Within r2SCAN+rVV10, Sr3NiO4 (Pnma, no. 62) is found to have an incompressibility of 102 GPa.